First-principles data

r²SCAN+rVV10 with HSE06 band edges gives a missing O atom in lead titanium oxide Pb₂Ti₃O₈ (C2/m, monoclinic) (Wyckoff 8j, (x, y, z) = (0.09, 0.23, 0.89), defect E_f minimized over growth conditions) (remark: further charges may be stable) a formation energy with the Fermi level at midgap of 0.48 eV.
r²SCAN with HSE06 band edges gives a Sn-on-Cu antisite in stannite-type Cu₂CdSnS₄ (defect formation energy minimized over growth conditions) (remark: further charges may be stable) a formation energy with the Fermi level at midgap of 1.52 eV.